Calculated properties

1. rhombohedral As2BaNb (R-3m, #166): PBEsol+DMFT Sommerfeld parameter γ 10.492 mJ/(mol K²)
2. Y2RhPt3Ga4 (P-4m2): r2SCAN E_hull 11 meV/atom, cohesion energy 5.24 eV per atom, density of states at the Fermi level 0.61 per eV per atom, γ_band 14.5 mJ/(mol K²), calculated density 10.47 g/cm3, DFT+SOC formation energy -1.019 eV per atom
3. half-Heusler MnPtSb: r2SCAN E_hull 0.0 meV/atom, cohesion energy 4.43 eV per atom, density of states at the Fermi level 0.30 per eV per atom, γ_band 2.13 mJ/(mol K²), calculated density 10.3 g/cm3, DFT+SOC formation energy -0.590 eV per atom [measured: density 10.38 g/cm³ (C1b, slowly cooled from 850 C, ordered)]
4. Au4Al with Pd on 2 of 16 Au sites and Ga on 2 of 4 Al sites: r2SCAN relative volume of formation -2.96 %, formation enthalpy -0.216 eV/atom, energy above the convex hull of competing phases 0.024 eV/atom
5. rhombohedral Al3Co3Si (R-3m, #166): r2SCAN E_hull 93 meV/atom, cohesion energy 4.64 eV per atom, density of states at the Fermi level 0.36 per eV per atom, γ_band 5.95 mJ/(mol K²), calculated density 5.47 g/cm3
6. orthorhombic AuSe3Y4 (Cmmm, #65): r2SCAN E_hull 25 meV/atom, cohesion energy 5.19 eV per atom, density of states at the Fermi level 0.56 per eV per atom, γ_band 10.48 mJ/(mol K²), calculated density 6.64 g/cm3, DFT+SOC formation energy -1.775 eV per atom
7. CuInMgTi, thin film exposing the (110) face, about 11 Å thick, with Al for the outermost In: PBEsol+DMFT Sommerfeld parameter γ 16.076 mJ/(mol K²)
8. trigonal beryllium molybdate (BeMoO4) (P3_121, #152): r2SCAN, quasi-harmonic to first order, at constant pressure, with the electrons' part, if any r2SCAN isobaric heat capacity at room temperature 100.2 J/(mol K)